First-principles data

With r2SCAN, we obtain for ZnScInS4 in Imma (at 300 K) a lattice thermal conductivity κ_L of 5.4 W/m·K, a k_L (no isotope scattering) of 5.5 W/m·K, a lattice contribution to the thermal conductivity with 100 nm grains of 2.7 W/m·K, a thermal diffusivity α (lattice only) of 3.0 mm²/s, a C_V per unit volume of 1.79 MJ/(m³ K) and a heat-capacity-weighted phonon–phonon linewidth in per cent of frequency of 2.3.